At the PBEsol level, Ag₂AuAsCl₆ (space group Fm3̄m, no. 225) shows a cell volume V (Z = 4) of 972.3 Å³. At the PBEsol level, RbBiO2 (space group C2/c) shows a unit cell volume of 335.6 Å³ and a number of atoms in the cell of 16. According to PBEsol, PdAgO2 (space group P2/m) has a unit cell volume of 103.8 Å³, a number of formula units Z of 2 and a volume per atom of 12.97 Å³. According to r²SCAN, CuAsTeO₆ (space group P3̄1c, no. 163) has a cell volume V (18 atoms) of 203.2 Å³. According to SevenNet-l3i5+D3(BJ) (machine-learned potential), NaCaBO₃ (space group C2/c, no. 15) has a conventional cell volume (24 atoms) of 292.2 Å³. At the PBEsol level, KCuInGaTe₄ (space group I4̄, no. 82) shows a unit cell volume (Z = 2) of 511.5 Å³. At the r2SCAN+rVV10 level, barium tin sulfide (BaSn₃S₄) (space group R3̄m, no. 166) shows a volume of the conventional unit cell (hexagonal axes) of 632.9 Å³, a number of formula units Z of 3 and a volume per atom of 26.37 Å³. At the r²SCAN level, sodium magnesium aluminum oxide (NaMgAlO₃) (space group C2/m, no. 12) shows a conventional cell volume (24 atoms) of 223.9 Å³. At the PBEsol level, calcium yttrium titanium oxide (CaY₂TiO₆) (space group R3, no. 146) shows a conventional cell volume (hexagonal axes) of 388.7 Å³, a number of atoms in the cell of 30 and a volume per atom of 12.96 Å³. At the SG4 level, the Sr-Ca-Rh-Zn compound SrCaRh₃Zn (space group R3m, no. 160) shows a cell volume (hexagonal axes, Z = 3) of 324.5 Å³. According to r²SCAN, magnesium manganese nitride (MgMn₂N₂) (space group C2/m, no. 12) has a conventional cell volume (10 atoms) of 104.9 Å³ and a volume per atom of 10.49 Å³. At the r2SCAN-L level, the Zr-Ir-Pd-Al compound Zr₃Ir₂PdAl₃ (space group P6̄2m, no. 189) shows a volume of the conventional unit cell of 157.5 Å³ and a number of formula units Z of 1. According to AM05, ordered SnGe₁.₅Si₀.₅N₄ (space group Pm, no. 6) has a volume of the unit cell of 186.4 Å³, a number of atoms in the cell of 14 and a volume per atom of 13.31 Å³. At the PBEsol level, AgTlSTe (space group I2₁2₁2₁, no. 24) shows a cell volume of 465.7 Å³ and a number of atoms in the cell of 16. At the PET-MAD-S 1.6 (machine-learned potential) level, niobium phosphide (NbP) (space group I4₁md, no. 109) shows a cell volume (Z = 4) of 127.8 Å³. According to r²SCAN, potassium cadmium phosphide (K₅CdP₂) (space group P3̄m1, no. 164) has a unit cell volume (8 atoms) of 325.8 Å³.